1. CsLi2TeI in I4mm: r2SCAN+rVV10 energy above the convex hull 55 meV/atom, atomisation energy per atom 2.97 eV per atom, mass per unit volume 4.04 g/cm^3, DFT+SOC formation energy -1.363 eV per atom
2. monoclinic Ag3CeF7 in Cm: r2SCAN energy above the convex hull 35 meV/atom, atomisation energy per atom 4.13 eV per atom, mass per unit volume 5.56 g/cm^3
3. tetragonal CdMgTe2 in I-42d: HSE06 volume 34.5 Å3/atom
4. trigonal HgZnMg4As4 in P3m1, 1 + 1 superlattice: PBEsol volume 20.6 Å3/atom
5. K3La2CeS6 in C2/m: r2SCAN+rVV10 separation of the two highest valence bands in the VBM spin channel 2.06 eV, splitting between the highest spin-up and highest spin-down valence states 2.04 eV
6. monoclinic C5H12GaN in P21/c: r2SCAN+rVV10 theoretical E_gap 5.08 eV
7. tetragonal In4ZnTi5 in P4/mmm: r2SCAN volume scaling exponent of the magnetic moment 4.33, bulk modulus 102 GPa
8. Ba2Zn3Sn in Pmm2: PBEsol volume 28.9 Å3/atom
9. orthorhombic AlZnLa in Imm2, +1% biaxial strain in the (001) plane: PBEsol lowest zone-center optical phonon frequency (negative if imaginary) 71.50 1/cm
10. RbCe2Br6 in C2/c: r2SCAN+U energy above the convex hull 29 meV/atom, mass per unit volume 3.83 g/cm^3
11. zinc blende SnC in F-43m: LDA volume 15.5 Å3/atom
12. tetragonal AuPd8 in I4/mmm, (100) surface plane, 12.4 Å film: HSE06 (remark: doubtful: it includes the strain energy of another functional's geometry) surface energy per unit area 1.55 J m⁻²
13. CoIn2O4 in Fd-3m: HSE06 magnitude of the largest Co magnetic moment within atomic spheres 2.58 μ_B
14. U2Ta in P6/mmm: PET-OMat-S (machine-learned potential) volume 19.5 Å3/atom
15. rhombohedral EuHfB2O6 in R-3: r2SCAN zz component of the Eu electric-field-gradient tensor in its principal axis system -4.11 ×10²¹ V/m², η of the EFG at Eu 0.00, Eu NQCC (absolute value) 89.7 MHz, highest pure quadrupole resonance frequency of europium 26.9 MHz, zz component of the Hf electric-field-gradient tensor in its principal axis system -4.03 ×10²¹ V/m², η of the EFG at Hf 0.00
16. NaFeO3 in R-3: HSE06 theoretical Eg^dir 2.648 eV, maximum site-projected spin moment 2.811 μ_B